DFT results

| crystal | symmetry | method | result |
|---|---|---|---|
| La2Co4B2SiGe | Amm2 | PET-OMat-S (machine-learned potential) | unit cell volume 303.6 Å³; number of atoms in the cell 20 |
| Cu3Pt | Pm-3m | r2SCAN | unit cell volume 50.03 Å³; number of atoms in the cell 4; volume per atom 12.51 Å³ |